DFT results

r²SCAN+rVV10 predicts that alpha-TiNI (space group Pmmn) has a formation energy per atom of -1.39 eV atom⁻¹.
HSE06 predicts that silver bismuth telluride (space group Fdd2) has a calculated lowest direct bandgap of 0.65 eV. As measured, AgBiTe2 (rocksalt (B1), Fm-3m) has a band gap of 0.3 eV.
PBEsol gives rutile iridium oxide (at 1.5 GPa) a volume change of -0.506 %.
r²SCAN+U gives HgMn3O6 (space group C2/m) a maximum on-site magnetic moment of 2.90 μ_B, a magnetic polarization J of 0.91 T, a magnitude of the spin polarisation of the Fermi-level density of states of 91 % and a lowest energy among non-FM spin configurations, referenced to FM of 5 meV per magnetic atom.
r²SCAN+rVV10, from the optical spectrum predicts that ZrCuSi (space group Pnma) has an ωp,intra of 3.17 eV.
HSE06 predicts that the titanium tin sulfide TiSnS3 (space group Pnma) has a calculated lowest direct bandgap of 0.85 eV.
r²SCAN+U predicts that the nickel niobium oxide Ni5Nb2O10 (space group Cmmm) has a formation energy per atom of -1.76 eV atom⁻¹.
PET-OMAD-S (machine-learned potential) predicts that ordered Ga0.5Al0.5N (space group P-4m2) (remark: without LO-TO splitting) has a highest-frequency Γ mode without LO–TO splitting of 763 cm⁻¹.